Computed values

Task: estimate the r²SCAN+rVV10 result for Ni3TeSe (space group R3, #146).
Answer: hyperbolic window width ΔE 0.00 eV, chroma 7, L* 81, a* -1, color coordinate b* 7 and lowest plasma energy Ep over electric-field directions 3.45 eV

Task: estimate the r²SCAN+rVV10 result for platinum gallium antimonide (Pt2GaSb) (space group P-6m2, #187).
Answer: hyperbolic window width ΔE 0.00 eV, chroma 1, L* 79, a* 1, color coordinate b* 1 and lowest plasma energy Ep over electric-field directions 5.52 eV

Q: What does r²SCAN give for the Hf-Ta-Tc compound HfTaTc2 (space group Fm-3m, #225)?
A: The hyperbolic window width ΔE is 0.00 eV, the chroma is 6, the L* is 77, the a* is -3, the color coordinate b* is -6 and the lowest plasma energy Ep over electric-field directions is 6.55 eV.